CdHgSSe [P3m1]
functional: Stillinger-Weber (force field)
unit cell volume: 105.7 Å³
number of formula units Z: 1
volume per atom: 26.43 Å³

tetragonal KHI2 [I4/mcm]
functional: HSE
unit cell volume: 577.9 Å³
number of formula units Z: 4

half-Heusler ZnLiAs [F-43m]
functional: PBE+D3(BJ)+U
unit cell volume: 196.8 Å³
number of atoms in the cell: 12

hexagonal MoCr2Ba3O9 [P63/mmc]
functional: r²SCAN+U
unit cell volume: 393.9 Å³
number of atoms in the cell: 30
volume per atom: 13.13 Å³

monoclinic W2S3Se [Pm]
functional: PET-OMat-S+D3(BJ) (machine-learned potential)
unit cell volume: 219.6 Å³
number of formula units Z: 2

hexagonal CuLi2P [P63/mmc]
functional: HSEsol
unit cell volume (8 atoms): 105.6 Å³

Ti6Al2N [Fm-3m]
functional: MS-PBEl
unit cell volume: 550.4 Å³
number of formula units Z: 4

triclinic MgCdGe2BiAs3 [P1]
functional: GGA-PBEsol
unit cell volume (8 atoms): 213.6 Å³
volume per atom: 26.70 Å³

orthorhombic GaRhZr [Pnma]
functional: r²SCAN
unit cell volume: 203.6 Å³
number of atoms in the cell: 12
volume per atom: 16.97 Å³

monoclinic AlBeZnF7 [P21/m]
functional: r²SCAN
unit cell volume (Z = 2): 242.8 Å³

hexagonal InZn3PAs2 [P-6m2]
functional: PET-OMAD-S (machine-learned potential)
unit cell volume (Z = 1): 142.8 Å³

orthorhombic Al2NiTi3Hf3 [Amm2]
functional: SevenNet-0 (machine-learned potential)
unit cell volume: 324.5 Å³
number of atoms in the cell: 18

trigonal AuInSb2 [P3m1]
functional: GGA-PBE
unit cell volume: 134.0 Å³
number of formula units Z: 1

monoclinic ZnHgS2 [Cm]
functional: HSE
unit cell volume (16 atoms): 363.7 Å³

orthorhombic AlPS4 [P222]
functional: r²SCAN
unit cell volume (Z = 2): 328.7 Å³

NbSiSb [P4/nmm]
functional: MACE-MPA-0 (machine-learned potential)
unit cell volume (Z = 2): 112.8 Å³